Zr2AuIn (I4/mmm) was studied in DFT (r2SCAN), where its number of electrons in occupied 4d states per Zr atom equals 3.1, its centre of gravity of the occupied Zr 4d states with respect to the Fermi energy equals -1.78 eV, its number of electrons in occupied 5d states per Au atom equals 9.5, its centre of gravity of the occupied Au 5d states with respect to the Fermi energy equals -4.99 eV, its number of electrons in occupied 5s states per In atom equals 1.2 and its centre of gravity of the occupied In 5s states with respect to the Fermi energy equals -6.11 eV.